Q: What does DFT (r2SCAN) give for Ca4Pd7As6 (space group Im-3m)?
A: The E_f is -0.84 eV per atom.

Q: What does HSE06+D3 give for Pb3PdO4 (space group I4mm)?
A: The E_f is -0.84 eV per atom.

Q: What does r2SCAN+U give for Li2CrO3 (space group Fddd)?
A: The E_f is -2.23 eV per atom.

Q: What does MACE-MPA-0 (machine-learned potential) give for B19 MoIr (space group Pmma)?
A: The E_f is -0.33 eV per atom.

Q: What does WC give for RbFeBr4 (space group P4/mmm) (remark: doubtful: it includes the strain energy of another functional's geometry)?
A: The E_f is -0.93 eV per atom.

Task: estimate the r2SCAN+rVV10 result for YIrI (space group P-3m1) (spin-restricted).
Answer: E_f -1.20 eV per atom

Task: estimate the DFT (r2SCAN) result for RbZrSbO5 (space group Pnma).
Answer: E_f -2.40 eV per atom

Q: What does DFT (r2SCAN) give for Rb(ClO4)Ne (space group F-43m)?
A: The E_f is -0.62 eV per atom.

Q: What does HSEsol give for Zn3Al2Te6 (space group Pmm2)?
A: The E_f is -0.55 eV per atom.

Q: What does r2SCAN+rVV10 give for Cs2PdI6 (space group I4/mmm)?
A: The E_f is -0.92 eV per atom.

Task: estimate the DFT-PBE result for ordered Ta0.75Nb0.25C (space group P4/mmm).
Answer: E_f -0.65 eV per atom

Q: What does DFT (LDA) give for MgAgAs-type YAuPb?
A: The E_f is -0.82 eV per atom.